- Nb5AlC2 (niobium aluminum carbide) (space group P-6m2, hexagonal): r2SCAN calculated band-gap energy 0.0 eV
- Pt5Ni7 (space group Pmmm): MACE-MPA-0 (machine-learned potential) G_VRH 82.07 GPa, Young's modulus E in the Hill approximation 219.1 GPa, structural energy difference relative to the P2 form 0.51 meV/atom, ν_H 0.335, v_L (polycrystal) 4.756 km s⁻¹, polycrystalline shear wave velocity 2.369 km s⁻¹
- Ti-Pd compound TiPd2 (space group I4/mmm, tetragonal), -3% strain along [001], no Poisson relaxation: PBEsol lowest optical phonon frequency at Γ (imaginary shown as negative) 156.1 cm^-1
- Fm-3m NiSi2(110) on an I-4 InPS4(100) substrate: r²SCAN+rVV10 shortest distance across the interface 2.22 Å, interface dipole -0.501 eV
- ScTiP (space group P4/nmm), neutral N interstitial, 48-atom cell, from the pure elements: r2SCAN defect formation energy -1.9 eV
- Na4Ba8IBr3O24 (space group Pm-3m, cubic), (211) facet: r2SCAN specific surface energy 1.1 J/m²
- Na2HPO3·5H2O (space group Pmn21, orthorhombic): r²SCAN+rVV10 second-order elastic constant C44 17.9 GPa, second-order elastic constant C55 7.9 GPa, second-order elastic constant C66 9.2 GPa
- P-3m1 MgI2(0001)/P63/mmc GaS(0001) heterointerface: r²SCAN+rVV10 with HSE06 band edges valence-band offset (MgI2 minus GaS) -0.614 eV, conduction-band offset (MgI2 minus GaS) 1.25 eV